Calculated properties

Ba(PF6)2 [P1] / r²SCAN+rVV10 / Ba 5p orbital occupancy per atom: 6.0 / band center ε_5p − E_VBM of occupied Ba states: -8.73 eV / P 3p orbital occupancy per atom: 0.8 / band center ε_3p − E_VBM of occupied P states: -5.23 eV / F 2p orbital occupancy per atom: 5.6 / band center ε_2p − E_VBM of occupied F states: -2.18 eV
Rh(NH₃)₃Cl₃ [P2₁/m] / r²SCAN+rVV10 / Cl 3p orbital occupancy per atom: 5.5 / band center ε_3p − E_VBM of occupied Cl states: -2.13 eV
K₂ZnSiO₄ [Pca2₁] / r²SCAN / O 2p orbital occupancy per atom: 5.3 / band center ε_2p − E_VBM of occupied O states: -2.10 eV
ScTiTaO₆ [P4₂nm] / r²SCAN / Sc 3d orbital occupancy per atom: 1.1 / band center ε_3d − E_VBM of occupied Sc states: -3.16 eV / Ti 3d orbital occupancy per atom: 1.9 / band center ε_3d − E_VBM of occupied Ti states: -3.59 eV / Ta 5d orbital occupancy per atom: 2.3 / band center ε_5d − E_VBM of occupied Ta states: -4.10 eV
C₆H₈ClCuN₂ [C2/c] / r²SCAN+rVV10 / C 2p orbital occupancy per atom: 2.6 / band center ε_2p − E_VBM of occupied C states: -6.10 eV / Cl 3p orbital occupancy per atom: 5.7 / band center ε_3p − E_VBM of occupied Cl states: -2.91 eV
Ba₃Cd₂As₄ [C2/m] / r²SCAN+rVV10 / Ba 5p orbital occupancy per atom: 6.0 / occupied Ba 5p band centre relative to E_F: -13.55 eV / Cd 4d orbital occupancy per atom: 10 / occupied Cd 4d band centre relative to E_F: -8.89 eV / As 4s orbital occupancy per atom: 1.8 / occupied As 4s band centre relative to E_F: -10.24 eV
AgAuSe₂ [C2/m] / r²SCAN / Ag 4d orbital occupancy per atom: 9.8 / occupied Ag 4d band centre relative to E_F: -3.79 eV / Au 5d orbital occupancy per atom: 9.3 / occupied Au 5d band centre relative to E_F: -4.61 eV / Se 4p orbital occupancy per atom: 4.6 / occupied Se 4p band centre relative to E_F: -3.29 eV
Mg₃Ni₂₀B₆ [Fm3̄m] / r²SCAN / Ni 3d orbital occupancy per atom: 8.9 / occupied Ni 3d band centre relative to E_F: -1.94 eV / B 2p orbital occupancy per atom: 2.9 / occupied B 2p band centre relative to E_F: -4.60 eV
LaMgGe [P4/nmm] / r²SCAN / Ge 4p orbital occupancy per atom: 3.6 / occupied Ge 4p band centre relative to E_F: -2.56 eV
C16H9ClO4 [P-1] / r²SCAN+rVV10 / C 2p orbital occupancy per atom: 2.7 / band center ε_2p − E_VBM of occupied C states: -4.94 eV / H 1s orbital occupancy per atom: 0.7 / band center ε_1s − E_VBM of occupied H states: -5.72 eV / O 2p orbital occupancy per atom: 4.5 / band center ε_2p − E_VBM of occupied O states: -4.19 eV
ordered V₃In₀.₂₅Al₀.₇₅ [Pmmm] / r²SCAN / V 3d orbital occupancy per atom: 4.0 / occupied V 3d band centre relative to E_F: -1.43 eV / In 5s orbital occupancy per atom: 1.2 / occupied In 5s band centre relative to E_F: -6.71 eV / In 5p orbital occupancy per atom: 2.8 / occupied In 5p band centre relative to E_F: -2.73 eV
KCr(CO₃)(PO₄) [P2₁] / r²SCAN+U / P 3p orbital occupancy per atom: 1.0 / band center ε_3p − E_VBM of occupied P states: -5.68 eV / O 2p orbital occupancy per atom: 4.9 / band center ε_2p − E_VBM of occupied O states: -3.25 eV
NpB₁₂H₁₂ [P1] / r²SCAN / H 1s orbital occupancy per atom: 0.9 / band center ε_1s − E_VBM of occupied H states: -7.73 eV
C₉H₁₃NO₅ [P1̄] / r²SCAN+rVV10 / C 2p orbital occupancy per atom: 2.6 / band center ε_2p − E_VBM of occupied C states: -5.36 eV / H 1s orbital occupancy per atom: 0.7 / band center ε_1s − E_VBM of occupied H states: -5.11 eV / O 2p orbital occupancy per atom: 4.4 / band center ε_2p − E_VBM of occupied O states: -3.85 eV
SbOF₃ [Cmcm] / r²SCAN+rVV10 / Sb 5s orbital occupancy per atom: 0.6 / band center ε_5s − E_VBM of occupied Sb states: -8.69 eV / Sb 5p orbital occupancy per atom: 0.9 / band center ε_5p − E_VBM of occupied Sb states: -5.18 eV / O 2p orbital occupancy per atom: 5.2 / band center ε_2p − E_VBM of occupied O states: -1.74 eV
Ba₄LuSbO₈ [Cmmm] / r²SCAN / Sb 5s orbital occupancy per atom: 0.7 / band center ε_5s − E_VBM of occupied Sb states: -7.96 eV / Sb 5p orbital occupancy per atom: 1.1 / band center ε_5p − E_VBM of occupied Sb states: -4.70 eV / O 2p orbital occupancy per atom: 5.2 / band center ε_2p − E_VBM of occupied O states: -1.96 eV
La₆RhCl₁₁ [C2/m] / r²SCAN+rVV10 / Cl 3p orbital occupancy per atom: 5.4 / band center ε_3p − E_VBM of occupied Cl states: -5.61 eV
Ti₆Ni₂N [C2/m] / r²SCAN / Ti 3d orbital occupancy per atom: 2.9 / occupied Ti 3d band centre relative to E_F: -1.66 eV / Ni 3d orbital occupancy per atom: 8.8 / occupied Ni 3d band centre relative to E_F: -2.69 eV / N 2p orbital occupancy per atom: 4.2 / occupied N 2p band centre relative to E_F: -5.33 eV
Y₅Ge₆ [Cmmm] / r²SCAN / Y 4d orbital occupancy per atom: 2.2 / occupied Y 4d band centre relative to E_F: -2.27 eV / Ge 4s orbital occupancy per atom: 1.3 / occupied Ge 4s band centre relative to E_F: -9.01 eV / Ge 4p orbital occupancy per atom: 2.9 / occupied Ge 4p band centre relative to E_F: -3.12 eV
Na₄GaBr₅ [C2/m] / r²SCAN+rVV10 / Ga 4s orbital occupancy per atom: 1.9 / band center ε_4s − E_VBM of occupied Ga states: -2.88 eV / Ga 4p orbital occupancy per atom: 1.0 / Br 4p orbital occupancy per atom: 5.6 / band center ε_4p − E_VBM of occupied Br states: -2.24 eV
MgV₄O₈ [Pm] / r²SCAN+U / V 3d orbital occupancy per atom: 3.0 / band center ε_3d − E_VBM of occupied V states: -3.50 eV / O 2p orbital occupancy per atom: 5.0 / band center ε_2p − E_VBM of occupied O states: -4.69 eV
Li₈LuO₆ [R3̄] / r²SCAN / Lu 5d orbital occupancy per atom: 1.4 / occupied Lu 5d band centre relative to E_F: -2.18 eV / Lu 4f orbital occupancy per atom: 13.9 / occupied Lu 4f band centre relative to E_F: -1.91 eV / O 2p orbital occupancy per atom: 5.2 / occupied O 2p band centre relative to E_F: -1.42 eV
K₂HgReCl₈ [P2/m] / r²SCAN+rVV10 / Cl 3p orbital occupancy per atom: 5.5 / band center ε_3p − E_VBM of occupied Cl states: -2.71 eV
Ca2Cu3Ga4Si [P-4m2] / r²SCAN / Si 3p orbital occupancy per atom: 3.0 / occupied Si 3p band centre relative to E_F: -3.92 eV
K2CaCl6 [C2/m] / r²SCAN+rVV10 / K 3p orbital occupancy per atom: 6.0 / band center ε_3p − E_VBM of occupied K states: -11.21 eV / Cl 3p orbital occupancy per atom: 5.5 / band center ε_3p − E_VBM of occupied Cl states: -1.24 eV
PbSn₂GeBr₈ [P2/m] / r²SCAN+rVV10 / Pb 6s orbital occupancy per atom: 2.0 / band center ε_6s − E_VBM of occupied Pb states: -7.52 eV / Pb 6p orbital occupancy per atom: 1.4 / Sn 5s orbital occupancy per atom: 1.9 / band center ε_5s − E_VBM of occupied Sn states: -5.48 eV / Sn 5p orbital occupancy per atom: 1.4
LaGd₂Mg₃CdIn₂ [Amm2] / r²SCAN / In 5p orbital occupancy per atom: 2.9 / occupied In 5p band centre relative to E_F: -1.37 eV
Mg₃Rh₃In₂ [Pmmm] / r²SCAN / Rh 4d orbital occupancy per atom: 8.7 / occupied Rh 4d band centre relative to E_F: -2.25 eV / In 5s orbital occupancy per atom: 1.2 / occupied In 5s band centre relative to E_F: -6.57 eV / In 5p orbital occupancy per atom: 2.6 / occupied In 5p band centre relative to E_F: -3.35 eV
Sc₂Ru₃Al₂ [C2/m] / r²SCAN / Sc 3d orbital occupancy per atom: 1.8 / occupied Sc 3d band centre relative to E_F: -2.11 eV / Ru 4d orbital occupancy per atom: 7.5 / occupied Ru 4d band centre relative to E_F: -2.28 eV / Al 3p orbital occupancy per atom: 2.2 / occupied Al 3p band centre relative to E_F: -3.38 eV
ScRh₄PdGa₂ [P4/mmm] / r²SCAN / Ga 4s orbital occupancy per atom: 1.2 / occupied Ga 4s band centre relative to E_F: -6.97 eV / Ga 4p orbital occupancy per atom: 2.2 / occupied Ga 4p band centre relative to E_F: -3.62 eV
Ba₂PbPuS₅ [Cmc2₁] / r²SCAN+rVV10 / Pu 5f orbital occupancy per atom: 5.1 / occupied Pu 5f band centre relative to E_F: -1.59 eV / S 3p orbital occupancy per atom: 4.9 / occupied S 3p band centre relative to E_F: -2.51 eV
HfCo₂Zn [Fm3̄m] / r²SCAN / Hf 5d orbital occupancy per atom: 3.5 / occupied Hf 5d band centre relative to E_F: -2.32 eV / Co 3d orbital occupancy per atom: 7.9 / occupied Co 3d band centre relative to E_F: -1.69 eV / Zn 3d orbital occupancy per atom: 9.9 / occupied Zn 3d band centre relative to E_F: -6.88 eV